First-principles data

Q: What does DFT-PBEsol give for Sr4BaS5 (I4/mmm)?
A: The direction-averaged hole mass mh (harmonic mean) is 0.515 m0, the Hill shear modulus is 32.00 GPa, the modulus of elasticity (Hill average) is 79.50 GPa, the elastic constant C11 is 91.43 GPa and the elastic constant C12 is 44.31 GPa.

Task: estimate the DFT-r2SCAN result for the interface between Bi and SiO2 (remark: a learned potential made the glass).
Answer: effective work function 4.065 eV, Φm of the separated electrode 4.056 eV and W_sep (unrelaxed) 0.052 J m-2

Q: What does DFT-r2SCAN give for La8Nb7O22 (No. 37)?
A: The elastic constant C44 is 126 GPa, the elastic constant C55 is 65.9 GPa and the elastic constant C66 is 0.9 GPa.

Q: What does DFT (LDA) give for YIr2Si2 (P4/nmm)?
A: The electronic density of states near the Fermi level (within about 0.2 eV) is 0.509 states/eV per atom.

Q: What does DFT-r2SCAN give for MgRuRhGe (No. 216) (remark: metallic, and in good metals electrons carry most of the heat)?
A: The B/G is 1.94, the longitudinal wave speed cL is 5.97 km s⁻¹, the shear sound velocity is 3.30 km s⁻¹, the average elastic wave velocity vm is 3.67 km s⁻¹, the characteristic Debye temperature Θ is 457 K and the minimum lattice thermal conductivity is 1.2 W/m-K.

Task: estimate the DFT-r2SCAN result for Eu3RuO7 (No. 63).
Answer: theoretical smallest direct gap 0.44 eV

Task: estimate the r²SCAN+rVV10 result for Rb2Li2ZrTe4 (No. 21).
Answer: bulk modulus B0 16 GPa

Q: What does r²SCAN shifted to the HSE06 gap give for CdGaAlS4 (I-4)?
A: The n(0) is 2.24, the optical dielectric constant is 5.02, the optical constant n at 589 nm is 2.33, the static electronic birefringence is 0.012, the birefringence at 589 nm is 0.011 and the Abbe's number is 19.

Task: estimate the r²SCAN+rVV10 result for Tl3GdBr6 (No. 5).
Answer: 4p-projected electron count per Br site in the occupied bands 5.4 and band center ε_4p − E_VBM of occupied Br states -1.70 eV

Task: estimate the r²SCAN+U result for monoclinic FeNbO4 (P2/c) (at 300 K).
Answer: lattice contribution to the thermal conductivity parallel to a 8.6 W/m-K, lattice thermal conductivity along [010] 5.6 W/m-K and LTC along the c-axis 9.8 W/m-K

Task: estimate the DFT-r2SCAN result for BaNiZnF6 (No. 149) (remark: without LO-TO splitting).
Answer: highest-frequency Γ mode without LO–TO splitting 451 cm^-1

Task: estimate the r²SCAN+rVV10 with HSE06 band edges result for Au on the Ag site (Au_Ag) in silver tetrachloroaurate (No. 15) (host decomposition products as atomic reservoirs).
Answer: energy of defect formation with the Fermi level at the gap centre 0.63 eV

Q: What does DFT-r2SCAN give for CaRhZn (No. 74)?
A: The reflectivity (450 nm) is 48 %, the reflectivity (550 nm) is 56 %, the reflectivity (633 nm) is 59 % and the reflectivity (650 nm) is 60 %.

Task: estimate the DFT-r2SCAN result for Zr2RuGa3 (No. 194).
Answer: first-neighbor distance r(Ru–Ga) 2.60 Å and first-neighbor distance r(Zr–Ga) 2.99 Å

Q: What does r²SCAN-L give for CrPd3 (No. 221) (at the lattice parameters of CrRh3)?
A: The electronic density of states near the Fermi level (within about 0.2 eV) is 1.265 states/eV per atom, the avg. Fermi velocity vF is 2.606 10⁵ m/s, the spin polarization near EF is 48.81 % and the maximum atom-resolved spin moment is 2.947 Bohr magnetons.

Q: What does DFT-r2SCAN give for Ti2Co2Pd (P4/mbm)?
A: The closest Co–Co contact distance is 2.34 Å, the first-neighbor distance r(Ti–Co) is 2.43 Å and the first-neighbor distance r(Co–Pd) is 2.69 Å.